Calculated properties

monoclinic Sn4Se3S3 in #10 by r2SCAN+D3(BJ) → volume of the conventional unit cell 245.5 Å³, number of atoms in the cell 10
triclinic Y2TaNbO8 in #2 by PBE → unit cell volume (12 atoms) 160.3 Å³